Calculated properties

| Formula | Symmetry | Theory | Remark | Barrier to splitting gaseous CH4 in r2SCAN [eV] | Barrier to splitting adsorbed CH4 in r2SCAN [eV] | Transition-state energy for splitting CH4 in r2SCAN [eV] |
|---|---|---|---|---|---|---|
| rhombohedral Sr$_7$Ta$_2$O$_{12}$(01$\bar{1}$2) surface | No. 155 | DFT-r2SCAN | on (01−12), C next to Sr, H to O and Sr | 0.42 | 0.66 | 0.42 |